DFT results

[HSE06 + spin-orbit coupling] Ba2NF [R-3m], electrons: (PF/τ)_max (300 K) = 11 ×10¹⁰ W/(m K² s), (PF/τ)_max (600 K) = 30 ×10¹⁰ W/(m K² s), (PF/τ)_max (900 K) = 56 ×10¹⁰ W/(m K² s)
[r2SCAN + spin-orbit coupling] Sr₂Ca₂Bi₂S [I4/mmm, No. 139], conduction electrons (remark: The undoped crystal's own electrons and holes change the coefficient by 10 μV/K or more up to 10¹⁸ per cm³ at 900 K, and the second set's often at heavier doping and lower temperature too. Those values hang on the gap, and on giving electrons and holes the same relaxation time. r2SCAN usually makes a gap too narrow): (PF/τ)_max (300 K) = 5.7 ×10¹⁰ W/(m K² s), (PF/τ)_max (600 K) = 18 ×10¹⁰ W/(m K² s), (PF/τ)_max (900 K) = 33 ×10¹⁰ W/(m K² s)
[HSE06 + spin-orbit coupling] BaAgScF₆ [P3̄1c, No. 163], conduction electrons: (PF/τ)_max (300 K) = 3.3 ×10¹⁰ W/(m K² s), (PF/τ)_max (600 K) = 9.1 ×10¹⁰ W/(m K² s), (PF/τ)_max (900 K) = 16 ×10¹⁰ W/(m K² s)
[r2SCAN + spin-orbit coupling] chalcopyrite CuBSe2 [I-42d], holes: (PF/τ)_max (300 K) = 12 ×10¹⁰ W/(m K² s), (PF/τ)_max (600 K) = 38 ×10¹⁰ W/(m K² s), (PF/τ)_max (900 K) = 59 ×10¹⁰ W/(m K² s)
[r2SCAN + spin-orbit coupling] Ba₄Nb₂O₉ [P6₃/m, No. 176], conduction electrons: (PF/τ)_max (300 K) = 13 ×10¹⁰ W/(m K² s), (PF/τ)_max (600 K) = 20 ×10¹⁰ W/(m K² s), (PF/τ)_max (900 K) = 23 ×10¹⁰ W/(m K² s)
[r2SCAN + spin-orbit coupling] Sr2CaAl2As4 [C2/m], holes (remark: The undoped crystal's own electrons and holes change the coefficient by 10 μV/K or more up to 10¹⁸ per cm³ at 600 K and up to 10¹⁹ at 900 K, and the second set's often at heavier doping and lower temperature too. Those values, of which some even have their sign reversed, hang on the gap, and on giving electrons and holes the same relaxation time. r2SCAN usually makes a gap too narrow. HSE06 gives these bands a gap of 0.78 eV): (PF/τ)_max (300 K) = 9.5 ×10¹⁰ W/(m K² s), (PF/τ)_max (600 K) = 25 ×10¹⁰ W/(m K² s), (PF/τ)_max (900 K) = 39 ×10¹⁰ W/(m K² s)
[r2SCAN + spin-orbit coupling] stillwellite-type BaBAsO₅, conduction electrons: (PF/τ)_max (300 K) = 3.0 ×10¹⁰ W/(m K² s), (PF/τ)_max (600 K) = 8.1 ×10¹⁰ W/(m K² s), (PF/τ)_max (900 K) = 14 ×10¹⁰ W/(m K² s)
[HSE06 + spin-orbit coupling] Ag2MgSiS4 [I-4], holes: (PF/τ)_max (300 K) = 17 ×10¹⁰ W/(m K² s), (PF/τ)_max (600 K) = 36 ×10¹⁰ W/(m K² s), (PF/τ)_max (900 K) = 43 ×10¹⁰ W/(m K² s)
[HSE06 + spin-orbit coupling] collinsite (Ca₂Mg(PO₄)₂·2H₂O), conduction electrons: (PF/τ)_max (300 K) = 2.9 ×10¹⁰ W/(m K² s), (PF/τ)_max (600 K) = 8.0 ×10¹⁰ W/(m K² s), (PF/τ)_max (900 K) = 14 ×10¹⁰ W/(m K² s)
[HSE06 + spin-orbit coupling] LaYCu₂O₂Se₂ [P4mm, No. 99], holes in the valence band: (PF/τ)_max (300 K) = 7.6 ×10¹⁰ W/(m K² s), (PF/τ)_max (600 K) = 23 ×10¹⁰ W/(m K² s), (PF/τ)_max (900 K) = 38 ×10¹⁰ W/(m K² s)
[r2SCAN + spin-orbit coupling] BaSi(AsO₄)₂ [C2/m, No. 12], conduction electrons: (PF/τ)_max (300 K) = 2.9 ×10¹⁰ W/(m K² s), (PF/τ)_max (600 K) = 7.9 ×10¹⁰ W/(m K² s), (PF/τ)_max (900 K) = 14 ×10¹⁰ W/(m K² s)
[r2SCAN + spin-orbit coupling] BiCu₂AlSe₄ [I4̄2m, No. 121], holes in the valence band (remark: The undoped crystal's own electrons and holes change the coefficient by 10 μV/K or more up to 10¹⁹ per cm³ at 300 K, up to 10²⁰ at 600 K and up to 10²⁰ at 900 K, and the second set's often at heavier doping and lower temperature too. Those values hang on the gap, and on giving electrons and holes the same relaxation time. r2SCAN usually makes a gap too narrow. HSE06 gives these bands a gap of 0.38 eV): (PF/τ)_max (300 K) = 17 ×10¹⁰ W/(m K² s), (PF/τ)_max (600 K) = 36 ×10¹⁰ W/(m K² s), (PF/τ)_max (900 K) = 44 ×10¹⁰ W/(m K² s)
[r2SCAN + spin-orbit coupling] Sn₃S₄ [C2/m, No. 12], holes in the valence band (remark: The undoped crystal's own electrons and holes change the coefficient by 10 μV/K or more up to 10¹⁸ per cm³ at 600 K and up to 10¹⁹ at 900 K, and the second set's often at heavier doping and lower temperature too. Those values, of which some even have their sign reversed, hang on the gap, and on giving electrons and holes the same relaxation time. r2SCAN usually makes a gap too narrow. HSE06 gives these bands a gap of 0.73 eV): (PF/τ)_max (300 K) = 8.3 ×10¹⁰ W/(m K² s), (PF/τ)_max (600 K) = 23 ×10¹⁰ W/(m K² s), (PF/τ)_max (900 K) = 40 ×10¹⁰ W/(m K² s)
[r2SCAN + spin-orbit coupling] MgCd₂O₃ [P3̄m1, No. 164], conduction electrons: (PF/τ)_max (300 K) = 1.9 ×10¹⁰ W/(m K² s), (PF/τ)_max (600 K) = 5.2 ×10¹⁰ W/(m K² s), (PF/τ)_max (900 K) = 9.3 ×10¹⁰ W/(m K² s)
[r2SCAN + spin-orbit coupling] MgZnGe₂O₆ [C2/c, No. 15], holes in the valence band: (PF/τ)_max (300 K) = 23 ×10¹⁰ W/(m K² s), (PF/τ)_max (600 K) = 30 ×10¹⁰ W/(m K² s), (PF/τ)_max (900 K) = 30 ×10¹⁰ W/(m K² s)
[HSE06 + spin-orbit coupling] Y₆SeO₁₂ [R3̄, No. 148], conduction electrons: (PF/τ)_max (300 K) = 3.9 ×10¹⁰ W/(m K² s), (PF/τ)_max (600 K) = 10 ×10¹⁰ W/(m K² s), (PF/τ)_max (900 K) = 17 ×10¹⁰ W/(m K² s)